[TASK] Al6N5As [R3], (0001) biaxial strain, ε = -0.5%: CBM effective mass = 0.29 m0
[r²SCAN+D4] Mg2C [Fm-3m]: softest optical mode frequency at q = 0 (negative if unstable) = 384.0 cm-1, average high-frequency dielectric constant = 7.713, directionally averaged long-wavelength refractive index = 2.777, Δn (ne − no) = 0.000
[r²SCAN with the coupling to phonons] AgCd5 [Cm]: linear specific heat coefficient γel (r2SCAN, incl. any SOC correction) = 3.64 mJ/(mol K²)
[HSE] CaLaPdZn2 [Imm2], (100) biaxial strain, ε = +1.2% (remark: without LO-TO splitting): highest optical phonon frequency at Γ = 212 cm-1
[PET-OMat-S (machine-learned potential)] PtIn4 [P4/nbm]: second-order elastic constant C44 = 6.38 GPa, ν (Hill average) = 0.402, longitudinal wave velocity of the polycrystalline aggregate = 2.776 km/s, shear sound speed (polycrystalline) = 1.126 km/s, Debye temperature derived from elastic moduli = 130.1 K
[r²SCAN] Sr2GdCu2RuO8 [P4/mbm]: mean on-site force constant Φii of Sr = 81 N/m, mean on-site force constant Φii of Gd = 175 N/m, mean on-site force constant Φii of Cu = 244 N/m, mean on-site force constant Φii of Ru = 473 N/m, mean on-site force constant Φii of O = 159 N/m
[r²SCAN+rVV10] Sr2MnGaTe5 [Cmc21]: electronic DOS at the Fermi energy = 0.16 per eV per atom
[r²SCAN+U] Mg2FeNbO6 [R3]: energy offset ΔE to the next same-spin valence band = 0.00 eV
[HSE] TaNi2Al3 [P4/mmm], (110) slab, 4.0-Å-thick slab (remark: doubtful: it includes the strain energy of another functional's geometry): γ_surf = 1.92 J/m^2
[r²SCAN] NbN2 [C2/m]: enthalpy of formation = -0.88 eV/atom
[r²SCAN with HSE06 band edges] cubic CeO2, O_{i}, in the growth limit that most favours this defect (remark: further charges may be stable): defect formation energy with EF halfway between the VBM and CBM = 2.87 eV
[r²SCAN] Sc6Ir7Al16 [Fm-3m], (110) slab, terminated by half a layer of Al, with 2 Sc beneath and, on the other side, terminated by half a layer of Al, with Sc2Ir3Al8 beneath: mean specific surface energy = 1.82 J/m^2, mean surface stress (fxx + fyy)/2 (tension positive) = 2.1 N/m
[HSE06+BSE] RbMgCrCl6 [P312]: binding energy of the lowest zero-momentum exciton = 3.823 eV, lowest bright exciton energy = 2.933 eV
[r²SCAN] Y3ONSe2 [C2/m]: main component Vzz of the EFG tensor at O = -1.72 ×10²¹ V/m², EFG asymmetry (O) = 0.78, absolute value of the nuclear quadrupole coupling constant of oxygen = 1.07 MHz, O NQR frequency ν_NQR (highest line) = 0.293 MHz, main component Vzz of the EFG tensor at N = -1.77 ×10²¹ V/m², EFG asymmetry (N) = 0.19
[r²SCAN] double perovskite LiSm2OsO6, evaluated at temperature T = 300 K: κ_lat = 3.7 W/m-K, lattice thermal conductivity without isotope scattering = 3.7 W/m-K, κ_lat (grain size 100 nm) = 2.6 W/m-K, lattice heat diffusivity = 1.3 mm²/s, CV = 2.75 MJ/(m³ K), heat-capacity-weighted phonon–phonon linewidth in per cent of frequency = 3.2
[r²SCAN] MgTaRuIr [F-43m]: calculated direct-gap volume deformation potential aV = 3.02 eV, bulk modulus B = 233 GPa
[GGA-PBEsol] LaAg [Pm-3m], cell parameters taken from LaIn: total EPC strength λ = 0.704, mean free path of electrons at 300 K = 3.235 nm
[HSE] NiAl2GeO6 [R3]: calculated minimum direct energy gap = 5.50 eV
[r²SCAN] TaPd2Ni [P4/mmm], -3.6% biaxial (001) strain at constant perpendicular cell length: DOS within ~0.2 eV of EF = 1.155 states/eV per atom, average electron speed at the Fermi level = 2.196 10⁵ m/s, spin polarisation of the electronic states near the Fermi level = 44.64 %, largest on-site spin moment = 0.302 μ_B, strain energy Es = 65.48 meV/atom, mean in-plane stress (negative in compression) = -22.40 GPa
[r²SCAN] BaCu4Ga6 [P-6m2]: modulus of elasticity in shear = 40.8 GPa, Young's modulus of elasticity = 105 GPa, ν = 0.28, density = 7.29 g/cm^3, bulk modulus B = 81.1 GPa, elastic anisotropy (universal index) = 0.06
[r²SCAN + SOC] AgSbTeO6 [P-31c], n-type carriers (remark: The undoped crystal's own electrons and holes change the coefficient by 10 μV/K or more up to 10¹⁸ per cm³ at 600 K and up to 10¹⁹ at 900 K, and the second set's often at heavier doping and lower temperature too. Those values hang on the gap, and on giving electrons and holes the same relaxation time. r2SCAN usually makes a gap too narrow. HSE06 gives these bands a gap of 1.85 eV): maximum power factor per unit relaxation time (PF/τ) at 300 K = 2.5 ×10¹⁰ W/(m K² s), maximum power factor per unit relaxation time (PF/τ) at 600 K = 6.9 ×10¹⁰ W/(m K² s), maximum power factor per unit relaxation time (PF/τ) at 900 K = 12 ×10¹⁰ W/(m K² s)
[SevenNet-l3i5+D3(BJ) (machine-learned potential)] TeSbI [P2_1/m]: maximum phonon frequency at Γ (simulation cell) = 169.6 cm-1
[r²SCAN] κ-Co3AlC, (110) slab, terminated by half a layer of Co, with CoAlC beneath: γ_surf = 2.51 J/m^2
[r²SCAN] ScIn6S8 [Fm-3m]: net magnetic moment μ = 0.00 μB/atom